First-principles data

crystal & space group & method & result \\
\hline
C24H28LiN8PrS4 & I-4 & r2SCAN+rVV10 & in-plane (ab) electron effective mass 2.9 m₀ \\
PuHgCsS₃ & Cmcm & r2SCAN+rVV10 & effective mass of electrons along the crystallographic c axis 2.2 m₀; electron effective mass along [100] 6.8 m₀ \\
C₁₂H₂₀Cl₂N₂O₂Pd & P2₁ & r2SCAN+rVV10 & electron effective mass along [100] 6.2 m₀ \\
LaTl₂CsCl₆ & R3 & r2SCAN+rVV10 & in-plane (ab) electron effective mass 31 m₀; effective mass of electrons along the crystallographic c axis 31 m₀ \\
C₈H₂₄La₂O₂₀P₄ & P-1 & r2SCAN+rVV10 & electron effective mass at 14° from the a axis 6.5 m₀; effective electron mass at 10° to the b* axis 11 m₀; electron effective mass me* at 10° from c 13 m₀ \\
TiH₂P₂O₆ & P-3 & r2SCAN+U+rVV10 & in-plane (ab) electron effective mass 3.2 m₀ \\
V₃OF₅ & C2/m & r2SCAN+U & effective mass of electrons along the crystallographic c axis 0.91 m₀ \\
Cd(H2PO2)2 & C2/c & r2SCAN+rVV10 & electron effective mass me* at 24° from c 1.1 m₀; electron m* at 12° relative to [101] 2.5 m₀; effective mass of electrons along the crystallographic b axis 5.8 m₀ \\